{"formula": "InGa2MoO6", "sg": "C2/c", "xc": "r2SCAN+U", "electron effective mass along b [mₑ]": 0.32, "electron effective mass at 25° from [101] [mₑ]": 0.34, "electron effective mass at 6° from [10−1] [mₑ]": 0.35}
{"formula": "lithium scandium plutonium oxide (LiScPu2O8)", "sg": "Cmmm, No. 65", "xc": "DFT-r2SCAN", "effective electron mass in the c direction [mₑ]": 0.96}
{"formula": "rubidium copper vanadium telluride (RbCuVTe3)", "sg": "P21/m, No. 11", "xc": "r2SCAN+rVV10", "electron effective mass along b [mₑ]": 1.0, "conduction-band effective mass at 4° from the a axis [mₑ]": 2.2, "electron effective mass at 4° from c* [mₑ]": 12}
{"formula": "C3H5N2NaO4S", "sg": "P21/c, No. 14", "xc": "r2SCAN+rVV10", "electron effective mass along b [mₑ]": 3.7}
{"formula": "Sr2Mn(PO4)(P2O7)", "sg": "P21/c", "xc": "r2SCAN+U", "effective electron mass in the c direction [mₑ]": 1.3, "electron effective mass along b [mₑ]": 4.1, "effective mass of electrons normal to the (100) plane [mₑ]": 32}
{"formula": "Li2V2O5F2", "sg": "Cc, No. 9", "xc": "DFT-r2SCAN", "effective electron mass at 2° to the c direction [mₑ]": 1.5, "m_n* at 2° to the bc-plane normal [mₑ]": 6.4, "electron effective mass along b [mₑ]": 18}
{"formula": "C18H16Br2N4", "sg": "P21/c, No. 14", "xc": "r2SCAN+rVV10", "conduction-band effective mass at 2° from the a axis [mₑ]": 2.6, "electron effective mass along b [mₑ]": 4.0}
{"formula": "potassium platinum protactinium sulfide (KPtPaS3)", "sg": "Cmcm, No. 63", "xc": "DFT-r2SCAN", "effective mass of electrons along the crystallographic a axis [mₑ]": 3.8}
{"formula": "barium copper chloride (BaCuCl3)", "sg": "P21/c, No. 14", "xc": "r2SCAN+rVV10", "conduction-band effective mass at 3° from the a axis [mₑ]": 0.75, "electron effective mass along b [mₑ]": 0.78, "electron effective mass at 3° from c* [mₑ]": 0.94}
{"formula": "Tl2Te3 (dithallium tritelluride)", "sg": "Cc, No. 9", "xc": "r2SCAN+rVV10", "electron effective mass along b [mₑ]": 0.52, "effective electron mass at 10° to the c direction [mₑ]": 0.55, "m_n* at 10° to the bc-plane normal [mₑ]": 0.88}
{"formula": "Fr2PCl5", "sg": "I4mm, No. 107", "xc": "r2SCAN+rVV10", "ab-plane effective electron mass [mₑ]": 0.98, "effective electron mass in the c direction [mₑ]": 1.1}
{"formula": "LaCu3S3", "sg": "P-31m", "xc": "DFT-r2SCAN", "ab-plane effective electron mass [mₑ]": 0.92, "effective electron mass in the c direction [mₑ]": 0.97}